First-principles data

formula  space group  system  method  remark  result  experiment
Co1 Hf1 Si1  Pnma, no. 62  (001) in-plane biaxial strain of -1.2%  GGA-PBEsol  -  average DOS within approximately ±0.4 eV of the Fermi level 0.683 states/eV per atom; strain energy 4.051 meV atom⁻¹; average of the two in-plane principal stresses (tension taken as positive) -3.743 GPa  -
WMoTe2Se2  P-6m2  N on Te's site, in the growth that favours it most  r2SCAN+rVV10 with HSE06 band edges  -  formation energy E_f of the defect with charge 0 for a Fermi level at the top of the valence band 1.28 eV; formation energy E_f of the defect with charge -1 for a Fermi level at the top of the valence band 1.81 eV  -
ordered In0.5Al0.5P  P-4m2, no. 115  at 2 gigapascals  GGA-PBEsol  -  calculated minimum vertical band gap 1.697 eV  In0.5Al0.5P (alloy, F-43m): smallest direct gap = 2.61 eV (film, 6e+17 carriers per cm³, p-type cladding layer in laser structure, photoreflectance)
a-SiCO (atomic ratio Si:C:O = 14:76:10, 2.637 g/cc)  -  -  r2SCAN+rVV10  a learned potential made the glass; this method failed its lab check; its conductivities tend to be low  κAF(600 K) 2.09 W/m-K  -
Pt1 Sb1 Se1  Pmn2_1, no. 31  -  PET-MAD-S 1.6 (machine-learned potential)  -  mean atomic volume 22.7 Å^3/atom  -
Pd4 Ru2 Sc3 Zr3  I4/mmm, no. 139  -  HISS  -  average DOS within approximately ±0.4 eV of the Fermi level 0.449 states/eV per atom  -
At1 H2 Li1  Cmcm, no. 63  -  r2SCAN shifted to the HSE06 gap+SOC  -  photon energy at which the direct absorption coefficient reaches 1 μm⁻¹ 4.58 eV; calculated absorption onset energy minus bandgap 0.18 eV; photon energy at which the direct absorption coefficient reaches 10 μm⁻¹ 4.71 eV; α_direct at λ = 589 nm 0.00 per μm; ideal PCE at 0.5 μm absorber thickness (direct transitions only) 0.0 %  -
Ba2 Bi5 Ga1  I4mm, no. 107  -  r2SCAN+rVV10  metallic, and in good metals electrons carry most of the heat  speed of sound (longitudinal) 2.04 km s⁻¹; transverse sound velocity 1.10 km s⁻¹; average sound velocity 1.23 km s⁻¹; characteristic Debye temperature Θ 112 K; theoretical minimum κL 0.22 W/m-K  -
Si4 Ti5  P4_12_12, no. 92  Si 2p XPS peak, reference: silicon, in space group 227  r²SCAN  -  BE relative to EF 98.06 eV; shift in binding energy -0.73 eV; initial-state shift -0.43 eV; relaxation contribution to the binding energy shift -0.30 eV  -
ordered Cd0.125Zn0.875S0.75Se0.25  P1, no. 1  substitutional As on the Se site (next to 4 Zn), 1 of 4 replaced  GGA-PBEsol  -  substitution energy E_sub 2.04 eV  -
ordered TaAs0.5P1.5  P1, no. 1  -  PET-OMAD-S (machine-learned potential)  -  compression modulus 155 GPa  -
As2 Ga2 In1 Sb1  Cm, no. 8  -  GGA-PBEsol  -  wavenumber of the lowest-lying optical phonon at the Brillouin zone centre (negative if imaginary) 53.35 cm^-1; lattice thermal conductivity at room temperature, averaged over x, y and z 14.62 W/m-K; mean κ_lat of the monoisotopic crystal at room temperature 14.74 W/m-K  -
As1 Hf2 Ni9  P4/mmm, no. 123  -  r²SCAN  -  Hf 5d PDOS at EF (states/eV/Hf atom) 0.093; Ni 3d PDOS at EF (states/eV/Ni atom) 0.31; As 4s PDOS at EF (states/eV/As atom) 0.017; As 4p PDOS at EF (states/eV/As atom) 0.60  -
Co1 Ir1 Nb1 Ru1  Pmmm, no. 47  (001) in-plane biaxial strain of -0.8%  GGA-PBEsol  -  wavenumber of the lowest-lying optical phonon at the Brillouin zone centre (negative if imaginary) 148.8 cm^-1  -
cubic LaCuO3  -  -  HSE  -  magnitude of the largest Cu magnetic moment within atomic spheres 0.98 Bohr magnetons  -
Ca2 O6 W1 Y1  P2_1/c, no. 14  -  r2SCAN+U  -  modulus of elasticity in shear 70.4 GPa; tensile modulus 182 GPa; Poisson ratio 0.30; density 5.74 g/cm3; bulk modulus under hydrostatic loading 149 GPa; universal elastic anisotropy (AU) 0.18  -